Calculated properties

Compound; Symmetry; System; Method; Remark; Result
Ca₂Au₁₅In₂; No. 166; -; r²SCAN; -; density of states at the Fermi level with spin-orbit coupling 0.37 per eV per atom
pyrochlore Ca₂Ir₂O₇; -; -; r²SCAN; -; Θ_CW 12 K
Ca₃GaN₃; No. 63; temp. 600 K; r²SCAN; -; "phonon frequency below which 50% of the heat is carried for a grain size of 100 nm 90 cm^-1; phonon frequency below which 90% of the heat is carried for a grain size of 100 nm 320 cm^-1"
Ag2GaBi; R-3m; -; r²SCAN; -; "Ag 4d electron count per atom (filled states) 9.8; normalized first moment of the occupied Ag 4d projected density of states about E_F -5.24 eV; Ga 4s electron count per atom (filled states) 1.5; normalized first moment of the occupied Ga 4s projected density of states about E_F -6.17 eV; Ga 4p electron count per atom (filled states) 2.2; normalized first moment of the occupied Ga 4p projected density of states about E_F -3.32 eV"
Al₃BC₃; No. 194; -; r²SCAN; -; "electron density-of-states effective mass 1.4 m0; effective DOS N_c (T = 300 K) 4.2e+19 per cm³; gap to the next-higher conduction band 0.23 eV; effective mass of holes 1.3 m0; density-of-states mass m_d* for holes 2.7 m0; N_V (300 K) 1.1e+20 per cm³"
La2Pt3Zn2; Cmcm; -; r²SCAN; -; "Zn 3d electron count per atom (filled states) 10; normalized first moment of the occupied Zn 3d projected density of states about E_F -7.39 eV"
In₂AlP₃; No. 44; -; derived from a search for surface states (r²SCAN); may differ on a face or cut of like energy; surface-to-bulk band gap ratio (semilocal DFT) 89 %
Si₅Sn; No. 156; -; GFN1-xTB (tight binding); -; wavenumber of the lowest-lying optical phonon at the Brillouin zone centre (negative if imaginary) 51.49 cm^-1
PdPtSb; No. 216; -; r²SCAN; -; mean atomic volume 20 Å³ per atom
tetragonal diiron boride; -; -; r²SCAN; -; imaginary part of the dielectric function at 633 nm 22
Y2V2O7; P-1; -; r²SCAN+U; -; formation energy from the elements -3.2 eV atom⁻¹
germanium disulfide; No. 122; antimony substitutional on germanium (Sb_{Ge}); r²SCAN with HSE06 band edges; -; "ZPL (e⁻ capture at q = +1) 1.97 eV; structural relaxation energy after a defect of charge +1 captures an electron 0.76 eV; average vibrational quantum for electron capture by a centre of charge +1 38 meV; classical CC-diagram barrier to nonradiative electron trapping by a defect of charge +1 0.48 eV; PL band maximum ħω_max for radiative capture of a CBM electron in charge state +1 1.21 eV; 300 K emission peak width (FWHM) for capture of a CBM electron by the +1 charge state 0.51 eV"
Ca₃USc₂P₆; No. 12; -; r²SCAN; -; "hole mass 6° off the bc-plane normal 1.4 m0; b-axis hole effective mass 1.8 m0; hole effective mass m_h* at 6° from [001] 1.9 m0"
Y₃Ge₄; No. 63; isolated P impurity; r²SCAN; "it replaces Ge; with a chemical potential of -0.22 eV for the replaced atom"; ΔH_sol (elemental solute reference) -1.28 eV
CsAgPaSe₄; No. 11; -; r²SCAN+rVV10; -; "partial DOS of Ag 4d states at E_F per eV and Ag atom 0.022; partial DOS of Pa 6d states at E_F per eV and Pa atom 0.035; partial DOS of Pa 5f states at E_F per eV and Pa atom 0.44; partial DOS of Se 4p states at E_F per eV and Se atom 0.077"
Ta₃MnAl₂C; No. 227; -; r²SCAN; -; "G 156 GPa; elastic modulus (E) 371 GPa; Poisson coefficient 0.19; density 11.1 g/cc; hydrostatic bulk modulus 202 GPa; A^U 0.00"